{"compound": "InAl₅As₆", "space_group": "No. 5", "method": "PET-OMAD-S (machine-learned potential)", "unit cell volume (24 atoms) [Å³]": 568.3}
{"compound": "Au₂InBi", "space_group": "No. 47", "method": "r2SCAN meta-GGA", "unit cell volume (Z = 1) [Å³]": 97.58}
{"compound": "In₅PAs₄", "space_group": "No. 119", "method": "PET-MAD-S 1.6 (machine-learned potential)", "unit cell volume [Å³]": 557.2, "number of formula units Z": 2, "volume per atom [Å³]": 27.86}
{"compound": "HfZr₂Rh₄As₄", "space_group": "No. 6", "method": "r2SCAN meta-GGA", "unit cell volume [Å³]": 191.7, "number of atoms in the cell": 11, "volume per atom [Å³]": 17.43}
{"compound": "B1 zinc monosulfide", "method": "SevenNet-0 (machine-learned potential)", "unit cell volume [Å³]": 133.5, "number of atoms in the cell": 8}
{"compound": "Cs₂ZnGe₃Te₈", "space_group": "No. 19", "method": "DFT (PBE)", "unit cell volume [Å³]": 2232, "number of formula units Z": 4, "volume per atom [Å³]": 39.86}
{"compound": "strontium metagermanate (SrGeO₃)", "space_group": "No. 2", "method": "r2SCAN meta-GGA", "unit cell volume [Å³]": 487.2, "number of atoms in the cell": 30}
{"compound": "La3RhPt8", "space_group": "R-3m", "method": "r2SCAN meta-GGA", "unit cell volume (hexagonal axes) [Å³]": 689.8, "number of atoms in the cell": 36, "volume per atom [Å³]": 19.16}
{"compound": "ScAl₂GaN₄", "space_group": "No. 65", "method": "revTPSS", "unit cell volume (16 atoms) [Å³]": 152.3, "volume per atom [Å³]": 9.517}
{"compound": "SbGa3P3As", "space_group": "R3m", "method": "DFT (PBEsol)", "unit cell volume (hexagonal axes) [Å³]": 544.3, "number of formula units Z": 3}
{"compound": "AuC4N3", "space_group": "Ima2", "method": "rVV10", "unit cell volume (32 atoms) [Å³]": 509.1, "volume per atom [Å³]": 15.91}
{"compound": "ZrTiSe4", "space_group": "P-4m2", "method": "MACE-MPA-0 (machine-learned potential)", "unit cell volume [Å³]": 136.2, "number of atoms in the cell": 6, "volume per atom [Å³]": 22.70}
{"compound": "rutile osmium(IV) oxide", "method": "r2SCAN meta-GGA", "unit cell volume (Z = 2) [Å³]": 64.20}
{"compound": "Cd₃In₂GaAs₃S₃", "space_group": "No. 8", "method": "r2SCAN meta-GGA", "unit cell volume (24 atoms) [Å³]": 622.4}
{"compound": "Al₃In", "space_group": "No. 139", "method": "DFT (PBEsol)", "unit cell volume [Å³]": 149.1, "number of formula units Z": 2}
{"compound": "La₂InCd", "space_group": "No. 123", "method": "r2SCAN+D4", "unit cell volume [Å³]": 121.8, "number of atoms in the cell": 4}
{"compound": "cobalt orthotellurate (Co₃TeO₆)", "space_group": "No. 146", "method": "r2SCAN+U", "unit cell volume (hexagonal axes, Z = 3) [Å³]": 324.3}
{"compound": "BiCuTe₂", "space_group": "No. 156", "method": "DFT (PBE)", "unit cell volume [Å³]": 121.0, "number of formula units Z": 1}
{"compound": "Rb₃PaO₄", "space_group": "No. 13", "method": "r2SCAN meta-GGA", "unit cell volume [Å³]": 327.5, "number of formula units Z": 2}
{"compound": "C₂H₇B₇P₂ICl", "space_group": "No. 14", "method": "r2SCAN meta-GGA", "unit cell volume (Z = 4) [Å³]": 1154, "volume per atom [Å³]": 14.42}
{"compound": "DyHgPb", "space_group": "No. 189", "method": "r2SCAN meta-GGA", "unit cell volume [Å³]": 240.2, "number of atoms in the cell": 9}
{"compound": "ZrNi3", "space_group": "Pm-3m", "method": "DFT-LDA", "unit cell volume [Å³]": 48.84, "number of atoms in the cell": 4}
{"compound": "Ca₄Ag₄Bi₃Sb", "space_group": "No. 107", "method": "HISS", "unit cell volume [Å³]": 642.8, "number of formula units Z": 2}
{"compound": "chalcopyrite magnesium silicon diphosphide", "method": "HSE06 hybrid DFT", "unit cell volume (16 atoms) [Å³]": 331.6}
{"compound": "Ba6AsS3Cl2", "space_group": "C2/m", "method": "r2SCAN+rVV10", "unit cell volume (Z = 2) [Å³]": 797.0}
{"compound": "Sr₂LaIn₄B₄N₄", "space_group": "No. 187", "method": "r2SCAN meta-GGA", "unit cell volume [Å³]": 299.4, "number of atoms in the cell": 15}
{"compound": "Cu2ZnSnSe4", "space_group": "I-42m", "method": "DFT (PBEsol)", "unit cell volume (16 atoms) [Å³]": 363.5, "volume per atom [Å³]": 22.72}
{"compound": "TiP2O6F2", "space_group": "P-3m1", "method": "rVV10", "unit cell volume [Å³]": 142.7, "number of formula units Z": 1}
{"compound": "V₁₇S₃₂", "space_group": "No. 1", "method": "r2SCAN meta-GGA", "unit cell volume (Z = 1) [Å³]": 893.3}
{"compound": "RhPt₄SnP", "space_group": "No. 123", "method": "DFT (PBEsol)", "unit cell volume [Å³]": 107.5, "number of atoms in the cell": 7, "volume per atom [Å³]": 15.35}
{"compound": "In₄Sb", "space_group": "No. 164", "method": "MACE-MPA-0 (machine-learned potential)", "unit cell volume [Å³]": 138.0, "number of atoms in the cell": 5, "volume per atom [Å³]": 27.61}
{"compound": "MgHgPtO₄", "space_group": "No. 74", "method": "r2SCAN meta-GGA", "unit cell volume [Å³]": 349.7, "number of atoms in the cell": 28}